## Mo2GaB (11-20) surface (P6_3/mmc), 4.6 Å thin film
DFT (PBEsol) results
remark: doubtful: the cell isn't fully relaxed
density of states N(E) averaged over approximately E_F ± 0.2 eV: 0.846 states/eV per atom

## KAlP4O12 (C2/m), free carriers (electrons)
HSE06 with spin–orbit coupling results
thermoelectric power at 900 K and a carrier density of 1e+18 cm⁻³: -560 uV/K
thermoelectric power at 900 K and a carrier density of 1e+19 cm⁻³: -363 uV/K
thermoelectric power at 900 K and a carrier density of 1e+20 cm⁻³: -176 uV/K

## Sc2AgGe2 (P4/mbm)
r2SCAN meta-GGA results
principal EFG component V_zz at the Sc site: 1.78 ×10²¹ V/m²
asymmetry parameter η of the Sc EFG tensor: 0.98
modulus of the scandium nuclear quadrupole coupling e²Qq/h: 9.48 MHz
maximum scandium nuclear quadrupole resonance (NQR) frequency: 1.82 MHz
principal EFG component V_zz at the Ag site: -0.66 ×10²¹ V/m²
asymmetry parameter η of the Ag EFG tensor: 0.00

## Mg3Ru5P4 (Pm)
r2SCAN meta-GGA results
product of resistivity and electron mean free path along the least favourable axis: 39.0 ×10⁻¹⁶ Ω m²

## LiLaGe2 (Pnma)
r²SCAN with spin–orbit coupling results
remark: The undoped crystal's own electrons and holes change the coefficient by 10 μV/K or more up to 10²¹ per cm³ at 300 K, up to 10²¹ at 600 K and up to 10²¹ at 900 K, and the second set's often at heavier doping and lower temperature too. Those values, of which some even have their sign reversed, hang on the overlap, and on giving electrons and holes the same relaxation time. r2SCAN can close a real gap. HSE06 gives these bands no gap
ratio of electrical conductivity to relaxation time at 300 K without doping: 81 ×10¹⁸ per Ω m s
ratio of electrical conductivity to relaxation time at 600 K without doping: 82 ×10¹⁸ per Ω m s
ratio of electrical conductivity to relaxation time at 900 K without doping: 84 ×10¹⁸ per Ω m s

## ullmannite-type PdSbS (P213), 121Sb Mössbauer spectrum
r2SCAN meta-GGA results
Sb IS vs. InSb: -2.43 mm/s
eQV_zz(Sb): -10.35 mm/s
principal EFG component V_zz at the Sb site: 23.6 ×10²¹ V/m²
asymmetry parameter η of the Sb EFG tensor: 0.00

## Mg2Au4InSn (R-3m)
r2SCAN meta-GGA results
reflectance at 450 nm: 82 %
reflectance at 550 nm: 81 %
reflectance at 633 nm: 82 %
reflectance at 650 nm: 81 %

## AgCd2InSe4 (I-42m), lead dopant on an indium site, 1 out of 4
HSE06 hybrid DFT results
calculated max. energy gap near E_F: 0.420 eV
calculated HOMO-LUMO energy gap ΔE_HL: 0.000 eV